First-principles data

Formula	Symmetry	Functional	Result
Rb3Ag2AuC6N6	P-1	DFT (PBE)	volume of the conventional unit cell 494.8 Å³; number of formula units Z 1; volume per atom 27.49 Å³
HfMoGe	Pnma	r²SCAN+SOC	volume of the conventional unit cell 204.7 Å³; number of atoms in the cell 12
Na3As-type sodium phosphide	-	LAK	volume of the conventional unit cell 179.4 Å³; number of formula units Z 2
Ba5SSe4	Immm	SevenNet-0 (machine-learned potential)	volume of the conventional unit cell 725.6 Å³; number of formula units Z 2
LaAg2Si2	Fmmm	hybrid DFT (HSE06)	volume of the conventional unit cell (Z = 4) 395.2 Å³
Y4GaN5	R-3m	DFT (PBE)	volume of the conventional unit cell (hexagonal axes, Z = 3) 413.0 Å³
NdMg3	R-3m	DFT (PBE)	volume of the conventional unit cell (hexagonal axes) 954.4 Å³; number of atoms in the cell 36; volume per atom 26.51 Å³
rock salt tin monosulfide	-	rSCAN	volume of the conventional unit cell 195.0 Å³; number of formula units Z 4
ZrTa7V7WO40	P1	r²SCANh	volume of the conventional unit cell 906.6 Å³; number of atoms in the cell 56
Ti3VSi4	Pm	DFT (PBEsol)	volume of the conventional unit cell (8 atoms) 112.7 Å³
ordered HgAs0.75P1.25	P1	PET-OMat-S+D3(BJ) (machine-learned potential)	volume of the conventional unit cell (12 atoms) 295.4 Å³
YCu3O3	Pccn	DFT (r2SCAN)	volume of the conventional unit cell (Z = 4) 379.4 Å³
K2CuAuCl6	C2/m	HSEsol	volume of the conventional unit cell 547.0 Å³; number of atoms in the cell 20
SrPtGa6	P4/mmm	DFT (PBEsol)	volume of the conventional unit cell 153.2 Å³; number of atoms in the cell 8
TaTi2N3	P63mc	DFT (PBEsol)	volume of the conventional unit cell 146.0 Å³; number of formula units Z 2
Nb4V3WAl4	P2/m	MACE-MPA-0 (machine-learned potential)	volume of the conventional unit cell (Z = 1) 192.8 Å³
Zr2IrGa	P21/m	DFT (r2SCAN)	volume of the conventional unit cell (Z = 2) 153.0 Å³; volume per atom 19.12 Å³
Hf3Zr2IrSb3	P63/mcm	DFT (PBE)	volume of the conventional unit cell (18 atoms) 382.0 Å³; volume per atom 21.22 Å³
CsKNH5	Cm	DFT (PBEsol)	volume of the conventional unit cell (16 atoms) 276.5 Å³; volume per atom 17.28 Å³
In2GaSbN4	Amm2	PET-OMat-S (machine-learned potential)	volume of the conventional unit cell (16 atoms) 243.6 Å³
Sc6CuAuAl4	I4/mmm	r²SCAN+SOC	volume of the conventional unit cell 454.2 Å³; number of atoms in the cell 24
SnSHCl	R3m	r²SCAN+D3(BJ)	volume of the conventional unit cell (hexagonal axes, 12 atoms) 212.7 Å³
Pt2TeSeS2	Pmc21	r²SCAN+D4	volume of the conventional unit cell 260.5 Å³; number of atoms in the cell 12
LiMoSe2	F-43m	DFT (r2SCAN)	volume of the conventional unit cell (64 atoms) 1122 Å³